First-principles data

crystal  symmetry  method  result
Ir₆LaGe₃Si  P6̄m2, #187  DFT (r2SCAN)  ε′(633 nm) 12; imaginary relative permittivity (2nk) at 633 nm 20
C₁₂H₁₅ClO₃  P2₁, #4  r2SCAN+rVV10  conduction-band effective mass along b 3.6 m0; electron mass in a direction 3° away from the perpendicular to the b–c plane 7.3 m0; electron effective mass me* at 3° from c 42 m0
Li3CuI4  I-42m  r2SCAN+rVV10 shifted to the HSE06 gap  photon energy hν at the 1 per micron onset of direct absorption 4.44 eV; calculated absorption onset energy minus bandgap 0.04 eV; photon energy hν at the 10 per micron onset of direct absorption 5.04 eV; direct absorption coefficient at 589 nm 0.00 per μm; ideal solar cell efficiency for a 0.5 μm thick absorber with direct absorption only 0.0 %
Zr₂Ba₃S₇  P4₂/mnm, #136  DFT (LDA)  ΔEf -1.99 eV atom⁻¹